Computed values

monoclinic ordered Cu2FeSi0.5Ge0.5S4 [Pm] was studied in r2SCAN+rVV10 (remark: doubtful), where its hole mass (harmonic mean over directions) equals 1.518 m_e. Within r2SCAN+rVV10 shifted to the HSE06 gap, monoclinic CaNpCl6 [C2/m] is found to have a refractive index at long wavelengths of 1.75, an electronic permittivity of 3.08, a refractive index at 589 nm of 1.79, a birefringence at long wavelengths of 0.047, a birefringence at 589 nm of 0.051 and a Abbe number of 33. Bi2Sn2Te5 [P-3m1] (at 300 K) was studied in r2SCAN+rVV10, where its median free path (heat carriers) equals 13 nm, its median speed (heat carriers) equals 1.1 km/s and its median lifetime (heat carriers) equals 12 ps. Within r²SCAN, rhombohedral La2TeF4 [R-3m] (temp. 600 K) is found to have a cubic forces at classical thermal displacements percent of harmonic of 23, a four phonon percent of heat carrying phonons scattering of 15 and a tunnelling percent of conductivity of 24. Ag2O3 [Fdd2] (at 300 K) was studied in r²SCAN, where its median speed (heat carriers along the best direction) equals 2.0 km/s and its median lifetime (heat carriers along the best direction) equals 28 ps. Ba8PtGa2 [C2/m] was studied in r2SCAN+rVV10, where its shear modulus equals 5.8 GPa, its Young's modulus equals 14.9 GPa, its Poisson ratio equals 0.29, its density equals 4.47 g/cm³, its hydrostatic bulk modulus equals 11.8 GPa and its universal anisotropy index equals 0.69. Within r2SCAN+rVV10, monoclinic BiInAl2Se6 [C2/c] is found to have a volume of 26.3 Å³ per atom. Cmcm V2B3(111) on P-3m1 SnS2(0001) was studied in r2SCAN+rVV10 (remark: this method failed a lab check: work of separation), where its work of separation equals 1.95 J/m². Within r2SCAN+rVV10, amorphous gallium-germanium-selenium (26 at.% Ga, 28 at.% Ge and 46 at.% Se) (remark: a learned potential made the glass) is found to have a density of 4.897 g/cm³, a Young's modulus of 45.626 GPa, a mean coordination of 3.323, a mean bond length of 2.471 Å and a formation energy of -0.324 eV/atom. Within r²SCAN, tetragonal Pd5Au4Al4 [I4/m] is found to have a unscreened plasma energy of free electrons of 5.41 eV, a least unscreened plasma energy over polarisations of 5.08 eV, a lowest plasmon of 15.84 eV, a plasmonic quality −ε1/ε2 at 633 nm of 0.59, a sunlight absorbed by an opaque piece of 33 % and a daylight through a 10 nm film of 31 %. Within HSE06, trigonal KLiBeTe2 [P3m1] is found to have a lowest optical phonon at the zone centre (negative if imaginary) of 57.36 cm⁻¹. Within r²SCAN, tetragonal Cs4K2Au [I4/mmm] is found to have a magnetic moment of 0.00 μB per atom. Within r²SCAN, RbC4O2N2H3S [C2/m] (at 300 K) is found to have a median speed (heat carriers along the best direction) of 1.7 km/s and a median lifetime (heat carriers along the best direction) of 1.4 ps. Within r2SCAN with HSE06 band edges, P_Si in tetragonal Ba3SiO5 (tribarium silicate) [I4/mcm] (growth conditions giving the lowest defect formation energy) (remark: further charges may be stable) is found to have a formation energy with Fermi level at valence band top (charge +1) of -2.99 eV. Within r2SCAN+rVV10, the (110) surface of chalcopyrite MgSnAs2 [I-42d] is found to have a surface energy of 0.77 J/m². Within HSE06, MnPtTe [R3m] (-1.5% uniaxial strain along [1-100]) is found to have a magnetic moment of 0.00 μB per atom.